When MgYAl4 (P-3m1, trigonal) is calculated with PET-OMat-S (machine-learned potential), the unit cell volume is 234.0 Å³ and the number of atoms in the cell is 12.